Calculations on AgCa2Zn3 (Cm) with r2SCAN yield a density of 5.02 g/cm³, an energy above competing phases of 1 meV/atom, a cohesive energy of 2.22 eV/atom and a states at Fermi level of 0.55 per eV per atom.
Calculations on Cs2GeCl4 (Pnma) with r²SCAN+rVV10 yield a density of 3.36 g/cm³ and a cohesive energy of 3.35 eV/atom.
With r2SCAN, we obtain for Ge3Rb4Si (P-43n) a density of 3.39 g/cm³, an energy above competing phases of 0 meV/atom and a cohesive energy of 2.65 eV/atom.
With r2SCAN, we obtain for In4AlAs2P3 (Imm2) a density of 4.722 g/cm³, a mean distance to the nearest neighbour of 2.534 Å, a lattice constant a of 4.168 Å, a lattice constant b of 4.179 Å, a lattice constant c of 29.44 Å and a mean distance from the P site to its 4 nearest neighbours of 2.537 Å.
With optB86b-vdW, we obtain for AlS5ScZn2 (P3m1) a density of 3.35 g/cm³.
With r²SCAN+U, we obtain for CaCu3Tc4O12 (Im-3) a density of 6.42 g/cm³ and an energy above competing phases of -16 meV/atom.
With r2SCAN, we obtain for AgCuHgPbTe4 (I-4) a density of 6.869 g/cm³, a mean distance to the nearest neighbour of 2.673 Å, a lattice constant a of 6.463 Å, a lattice constant c of 12.61 Å and a mean distance from the Pb site to its 4 nearest neighbours of 2.932 Å.
Calculations on Pd2TeTi3 (I4/mmm) with r2SCAN yield a density of 6.72 g/cm³, an energy above competing phases of 92 meV/atom, a cohesive energy of 4.65 eV/atom and a states at Fermi level of 0.57 per eV per atom.